Computed values

r2SCAN+rVV10 predicts that AgMg₂GeSe₄ (I4̄2m) has an energy above the convex hull of 138 meV/atom, a cohesive energy per atom of 3.44 eV per atom, a density of states at the Fermi energy of 0.34 per eV per atom, a band-structure Sommerfeld coefficient γ_band of 6.48 mJ/(mol K²) and a ρ_calc of 4.30 g/cc.